First-principles data

Formula & Symmetry & Method & Result \\
\hline
SrPbZrTiO₆ & F4̄3m & PBE & volume of the unit cell (40 atoms) 537.4 Å³ \\
Y₂GeTiO₆ & R32 & PW91 & volume of the unit cell (hexagonal axes, 30 atoms) 436.5 Å³ \\
stillwellite-type PbBPO₅ & - & MS-B86bl & volume of the unit cell 295.4 Å³; number of atoms in the cell 24 \\
GaSF & Amm2 & SevenNet-0+D3(BJ) (machine-learned potential) & volume of the unit cell (6 atoms) 126.4 Å³ \\
PtGa2MoO6 & Cmmm & r2SCAN & volume of the unit cell 209.2 Å³; number of atoms in the cell 20; volume per atom 10.46 Å³ \\
NiIrAs2Se2 & P21 & r2SCAN & volume of the unit cell 207.8 Å³; number of formula units Z 2; volume per atom 17.32 Å³ \\
ZrAu₆Al & P4/mmm & HSE06 & volume of the unit cell (Z = 1) 142.2 Å³ \\
SnInPSe & P3m1 & optB86b-vdW & volume of the unit cell 110.9 Å³; number of atoms in the cell 4; volume per atom 27.73 Å³ \\
La₂Zn₂AlGa & Cm & HSE06 & volume of the unit cell 276.5 Å³; number of formula units Z 2 \\
GeSiN₂O & Cc & MACE-MPA-0+D3(BJ) (machine-learned potential) & volume of the unit cell (20 atoms) 257.4 Å³ \\
Zn₂SnAs₃ & Cc & PBEsol & volume of the unit cell (24 atoms) 570.6 Å³ \\
Cs2NpF7 & C2/c & r2SCAN+U & volume of the unit cell (Z = 4) 742.4 Å³; volume per atom 18.56 Å³ \\
HfTe₂ & P3̄m1 & LDA & volume of the unit cell 82.62 Å³; number of formula units Z 1; volume per atom 27.54 Å³ \\
PbGa2Se2Te2 & Cccm & PBEsol & volume of the unit cell (Z = 4) 798.3 Å³; volume per atom 28.51 Å³ \\
Sn₃GeSi₄C₈ & R3m & PBEsol & volume of the unit cell (hexagonal axes, 48 atoms) 602.6 Å³; volume per atom 12.55 Å³ \\
Pd10AlGaAs2 & I4/mmm & HSE06 & volume of the unit cell 427.9 Å³; number of atoms in the cell 28; volume per atom 15.28 Å³ \\